DFT results

orthorhombic MgAl2Te4 (Pmm2), temperature: 300 by Boltzmann equation in r2SCAN+rVV10 => BTE-calculated mean phonon thermal conductivity κph at 300 K using the r²SCAN functional 6.29 W/(m K), lowest directional κL at 300 K (r2SCAN+vdW) 2.68 W/(m K), lattice thermal conductivity anisotropy κ_max/κ_min at 300 K (dispersion-corrected r2SCAN) 3.5, average frequency-normalised phonon broadening at 300 K from r2SCAN including dispersion interactions 0.9 %, r2SCAN BTE coherent share of κ_lat at 300 K 1.00 %
tetragonal AgCd2AlS4 (I-42m) by Boltzmann equation in r2SCAN => BTE-calculated mean phonon thermal conductivity κph at 300 K using the r²SCAN functional 2.13 W/(m K), minimum principal component of κph(300 K) from the BTE at the r²SCAN level 2.10 W/(m K), anisotropy factor κ_lat(max)/κ_lat(min) at T = 300 K from the BTE with the r2SCAN meta-GGA 1.02, mean relative phonon linewidth at 300 K (BTE, r2SCAN) 2.53 %, r2SCAN BTE coherent share of κ_lat at 300 K 4.20 %